Calculated properties

Crystal; Symmetry; Theory; Result
monoclinic Li3ScBr4Cl2; C2, #5; DFT (r2SCAN); conventional cell volume (20 atoms) 477.6 Å³
monoclinic ZnInGaZrN4; Pm, #6; r²SCAN+SOC; "conventional cell volume 108.6 Å³; number of atoms in the cell 8; volume per atom 13.58 Å³"
tetragonal ordered MgS0.2Te0.8; I-4, #82; hybrid DFT (HSE06); "conventional cell volume 623.3 Å³; number of atoms in the cell 20; volume per atom 31.16 Å³"
triclinic Cu3CoF8; P1, #1; r²SCAN+U; "conventional cell volume 159.1 Å³; number of atoms in the cell 12"
cubic La3YO6; Ia-3, #206; hybrid DFT (HSE06); "conventional cell volume 1391 Å³; number of atoms in the cell 80"
tetragonal BaAg2BiAs; P4/nmm, #129; MACE-MPA-0 (machine-learned potential); conventional cell volume (10 atoms) 269.5 Å³
TaPbSe2; P-6m2; DFT (r2SCAN); conventional cell volume (4 atoms) 98.11 Å³
PbHgS2; P3m1; DFT (PBEsol); conventional cell volume (4 atoms) 118.5 Å³
hexagonal Os2B3; P63/mmc, #194; DFT (r2SCAN); "conventional cell volume 95.60 Å³; number of formula units Z 2"
V3Cr; P4/mmm; optPBE-vdW; "conventional cell volume (Z = 1) 51.63 Å³; volume per atom 12.91 Å³"
InGaP2; Pmn21; hybrid DFT (HSE06); "conventional cell volume 183.4 Å³; number of formula units Z 2"
GaBSi4P2; I-4; DFT (PBEsol); conventional cell volume (16 atoms) 277.8 Å³
tetragonal Ca5Sb2OTe; P4/mmm, #123; DFT (r2SCAN); "conventional cell volume (Z = 1) 246.0 Å³; volume per atom 27.33 Å³"
tetragonal RbSrBi; P4/nmm, #129; DFT (r2SCAN); "conventional cell volume (Z = 2) 288.6 Å³; volume per atom 48.10 Å³"
PbZnSe2; P63mc; r²SCAN+rVV10; "conventional cell volume (8 atoms) 215.0 Å³; volume per atom 26.88 Å³"
rhombohedral Ba3BiO; R-3m, #166; DFT (PBEsol); "conventional cell volume (hexagonal axes) 463.8 Å³; number of formula units Z 3"
Ca2InGaPN; Imm2; DFT (r2SCAN); conventional cell volume (24 atoms) 507.5 Å³
LaLi3Al2; P6/mmm; hybrid DFT (HSE06); conventional cell volume (Z = 1) 126.5 Å³
rhombohedral Ag2NbOsO6; R-3, #148; MACE-MPA-0 (machine-learned potential); conventional cell volume (hexagonal axes, 30 atoms) 364.6 Å³
Y2WRuB4; P21/m; DFT (r2SCAN); "conventional cell volume 205.0 Å³; number of formula units Z 2"
orthorhombic Pb5Hf4ZrO15; Cmm2, #35; DFT (PBE); "conventional cell volume 735.0 Å³; number of formula units Z 2"
orthorhombic BeMg2O3; Imm2, #44; DFT (r2SCAN); "conventional cell volume 120.3 Å³; number of formula units Z 2"
Na2CO3; C2/m; PET-OMat-S+D3(BJ) (machine-learned potential); conventional cell volume (24 atoms) 273.6 Å³
orthorhombic SiSe2; Ibam; LAK; "conventional cell volume 360.2 Å³; number of atoms in the cell 12"